First-principles data

When Ni4Si3Th2Zn (No. 115) is calculated with DFT-r2SCAN, the mean Bader basin volume (Th) is 20.7 Å³, the mean Bader basin volume (Ni) is 14.2 Å³, the mean Bader basin volume (Zn) is 13.2 Å³ and the mean Bader basin volume (Si) is 15.5 Å³.

We ran DFT-r2SCAN on Ag5FSe2 (No. 8) and found that its mean Bader basin volume (Ag) is 18.1 Å³, its mean Bader basin volume (Se) is 23.4 Å³ and its mean Bader basin volume (F) is 13.4 Å³.

We ran r2SCAN+U on AsClCo2O4 (No. 11) and found that its mean Bader basin volume (Co) is 9.7 Å³, its mean Bader basin volume (As) is 7.8 Å³, its mean Bader basin volume (O) is 14.9 Å³ and its mean Bader basin volume (Cl) is 25.3 Å³.

When YIn(PO4)2 (I-4m2) is calculated with DFT-r2SCAN, the mean Bader basin volume (Y) is 11.4 Å³, the mean Bader basin volume (In) is 11.0 Å³, the mean Bader basin volume (P) is 2.8 Å³ and the mean Bader basin volume (O) is 13.8 Å³.

When BInY3 (No. 221) is calculated with DFT-r2SCAN, the mean Bader basin volume (Y) is 18.4 Å³, the mean Bader basin volume (In) is 50.1 Å³ and the mean Bader basin volume (B) is 23.4 Å³.

We ran DFT-r2SCAN on ordered Zr0.5Ti0.5N (No. 166) and found that its mean Bader basin volume (Zr) is 11.0 Å³, its mean Bader basin volume (Ti) is 8.1 Å³ and its mean Bader basin volume (N) is 12.0 Å³.

We ran DFT-r2SCAN on CuAuIn (Imma) and found that its mean Bader basin volume (Cu) is 13.0 Å³, its mean Bader basin volume (Au) is 20.3 Å³ and its mean Bader basin volume (In) is 18.8 Å³.

When Ga2PtZr5 (No. 140) is calculated with DFT-r2SCAN, the mean Bader basin volume (Zr) is 17.0 Å³, the mean Bader basin volume (Pt) is 31.0 Å³ and the mean Bader basin volume (Ga) is 22.2 Å³.

We ran r2SCAN+U on Cu3FeO16P4 (No. 6) and found that its mean Bader basin volume (Cu) is 10.1 Å³, its mean Bader basin volume (Fe) is 8.1 Å³, its mean Bader basin volume (P) is 2.8 Å³ and its mean Bader basin volume (O) is 15.0 Å³.

We ran DFT-r2SCAN on CoFeIn2Ir2Ti2 (No. 115) and found that its mean Bader basin volume (Ti) is 9.7 Å³, its mean Bader basin volume (Fe) is 13.6 Å³, its mean Bader basin volume (Co) is 13.7 Å³, its mean Bader basin volume (Ir) is 22.4 Å³ and its mean Bader basin volume (In) is 15.1 Å³.

We ran DFT-r2SCAN on MoNaO4Rb (No. 11) and found that its mean Bader basin volume (Rb) is 27.4 Å³, its mean Bader basin volume (Na) is 9.2 Å³, its mean Bader basin volume (Mo) is 11.1 Å³ and its mean Bader basin volume (O) is 19.8 Å³.

When AgHfTeO6 (C2/c) is calculated with DFT-r2SCAN, the mean Bader basin volume (Ag) is 16.8 Å³, the mean Bader basin volume (Hf) is 10.3 Å³, the mean Bader basin volume (Te) is 8.5 Å³ and the mean Bader basin volume (O) is 14.0 Å³.

We ran DFT-r2SCAN on Al3IrMg3Si2 (No. 189) and found that its mean Bader basin volume (Mg) is 6.0 Å³, its mean Bader basin volume (Ir) is 39.7 Å³, its mean Bader basin volume (Al) is 8.4 Å³ and its mean Bader basin volume (Si) is 35.0 Å³.

We ran r2SCAN+rVV10 on Hg2I8Tc (No. 12) and found that its mean Bader basin volume (Hg) is 27.0 Å³, its mean Bader basin volume (Tc) is 16.1 Å³ and its mean Bader basin volume (I) is 44.2 Å³.

When Cu2Pd5Zn2 (No. 8) is calculated with DFT-r2SCAN, the mean Bader basin volume (Pd) is 15.8 Å³, the mean Bader basin volume (Cu) is 11.6 Å³ and the mean Bader basin volume (Zn) is 11.4 Å³.

When CuLaS2SeSr (No. 63) is calculated with r2SCAN+rVV10, the mean Bader basin volume (Sr) is 19.5 Å³, the mean Bader basin volume (La) is 20.8 Å³, the mean Bader basin volume (Cu) is 14.3 Å³, the mean Bader basin volume (Se) is 31.9 Å³ and the mean Bader basin volume (S) is 31.1 Å³.

When MgSe4Sn2 (No. 12) is calculated with r2SCAN+rVV10, the mean Bader basin volume (Mg) is 6.3 Å³, the mean Bader basin volume (Sn) is 22.9 Å³ and the mean Bader basin volume (Se) is 30.8 Å³.

When FeSb3Ti5 (No. 193) is calculated with DFT-r2SCAN, the mean Bader basin volume (Ti) is 11.8 Å³, the mean Bader basin volume (Fe) is 16.8 Å³ and the mean Bader basin volume (Sb) is 27.4 Å³.

When Sr4V2O9 (P-3c1) is calculated with DFT-r2SCAN, the mean Bader basin volume (Sr) is 17.0 Å³, the mean Bader basin volume (V) is 6.5 Å³ and the mean Bader basin volume (O) is 14.6 Å³.

We ran DFT-r2SCAN on IrPd3Sc2Si4 (No. 115) and found that its mean Bader basin volume (Sc) is 11.6 Å³, its mean Bader basin volume (Pd) is 20.2 Å³, its mean Bader basin volume (Ir) is 22.0 Å³ and its mean Bader basin volume (Si) is 13.4 Å³.

When AlTiTaO6 (P-31c) is calculated with DFT-r2SCAN, the mean Bader basin volume (Al) is 3.1 Å³, the mean Bader basin volume (Ti) is 6.7 Å³, the mean Bader basin volume (Ta) is 9.0 Å³ and the mean Bader basin volume (O) is 11.9 Å³.

When RuZnZr6 (No. 139) is calculated with DFT-r2SCAN, the mean Bader basin volume (Zr) is 19.6 Å³, the mean Bader basin volume (Ru) is 25.5 Å³ and the mean Bader basin volume (Zn) is 19.1 Å³.

We ran DFT-r2SCAN on PdPtY2 (No. 31) and found that its mean Bader basin volume (Y) is 15.7 Å³, its mean Bader basin volume (Pd) is 26.8 Å³ and its mean Bader basin volume (Pt) is 30.3 Å³.

When C9H9N5O (P-1) is calculated with r2SCAN+rVV10, the mean Bader basin volume (C) is 9.2 Å³, the mean Bader basin volume (H) is 5.0 Å³, the mean Bader basin volume (O) is 16.8 Å³ and the mean Bader basin volume (N) is 13.9 Å³.